{"formula": "Ti3Co5P4", "sg": "Pm, No. 6", "xc": "r²SCAN", "density of electronic states at εF [per eV per atom]": 0.36}
{"formula": "FeIrMnAl", "sg": "F-43m, No. 216", "xc": "HSE", "D(E) averaged from about 0.4 eV below to about 0.4 eV above EF [states/eV per atom]": 0.514, "spin polarization near EF [%]": -37.37, "max. atomic spin moment ms [μB]": 4.143}